DFT results

crystal; symmetry; system; lab value; method; remark; result
P2Se6Zn2; No. 148; electrons; -; HSE06 with spin–orbit coupling; -; "thermopower S with 1e+18 carriers/cm³ at 600 K -405 μV K⁻¹; thermopower S with 1e+19 carriers/cm³ at 600 K -216 μV K⁻¹; thermopower S with 1e+20 carriers/cm³ at 600 K -93 μV K⁻¹; thermopower S with 1e+21 carriers/cm³ at 600 K -90 μV K⁻¹"
MgS3Y2; No. 164; V_{S}⁰, at the S-rich extreme; -; DFT (r2SCAN); -; formation energy E_f 4.72 eV
H6InIr; No. 5; -; -; r²SCAN+rVV10; elastically unstable; crystallographic density D_x 6.37 g/cc
P-4m2 AlInAs2(100) [zincblende (110)] with an I4/mmm WSi2(001) overlayer; -; -; -; r²SCAN+rVV10 with HSE06 band edges; this method failed a lab check: a barrier's change between two metals on one substrate; "φ_Bn 0.66 eV; φ_Bp 0.74 eV"
C2Hf4InSe; No. 187; -; -; DFT (r2SCAN); -; "V_zz at the Se nucleus 10.6 ×10²¹ V/m²; (V_xx − V_yy)/V_zz at the Se site 0.00"
kieserite-type ZnSeO4·H2O; -; -; -; DFT (r2SCAN); -; "average Bader volume per Zn atom 8.8 Å³; average Bader volume per H atom 1.7 Å³; average Bader volume per Se atom 8.1 Å³; average Bader volume per O atom 15.2 Å³"
AmCrNbO6Sr; No. 216; -; -; r²SCAN+U; -; calculated energy gap 0.00 eV
BeTe; No. 216; -0.5% [001] uniaxial strain; unstrained BeTe (zinc blende, F-43m): smallest direct gap 4.1 eV (300 K, optical reflection); DD-RSH-CAM; -; calculated lowest direct band-gap energy E_dir 4.616 eV
OScTaZr2; No. 123; -; -; DFT (r2SCAN); -; electronic DOS at the Fermi energy 0.59 per eV per atom
PtSi64; R-3m; interstitial C; -; DFT (r2SCAN); with the framework broken; interstitial carbon binding energy -2.16 eV
H4N2Sr; No. 141; holes; -; r²SCAN with spin–orbit coupling; -; "maximum PF/τ at 300 K 41 ×10¹⁰ W/(m K² s); maximum PF/τ at 600 K 68 ×10¹⁰ W/(m K² s); maximum PF/τ at 900 K 79 ×10¹⁰ W/(m K² s)"
Ga2SbSe2Te2; No. 8; -; -; hybrid DFT (HSE06); -; V/N 30.1 A^3/atom
FeRh4TiZn2; No. 123; -; -; DFT (r2SCAN); -; "C11 349 GPa; C12 124 GPa; C13 161 GPa; C33 308 GPa; C44 114 GPa; C66 71.9 GPa"
Mo4Nb5; No. 164; -; -; hybrid DFT (HSE06); -; calculated energy gap 0.00 eV
RbInVCl6; P-31c; -; -; r²SCAN+U+rVV10 shifted to the HSE06 gap; -; "absorption threshold for vertical transitions at α = 1 μm⁻¹ 3.14 eV; calculated offset of the absorption onset above the band gap 0.18 eV; absorption threshold for vertical transitions at α = 10 μm⁻¹ 3.27 eV; α at 589 nm (direct transitions only) 0.00 per μm; ideal solar conversion efficiency of a 0.5 micron thick PV cell without phonon-assisted absorption 2.3 %"
GePbTe6; No. 123; (110) plane strained biaxially by +2.4%; -; DFT-PBEsol; -; V/N 31.0 A^3/atom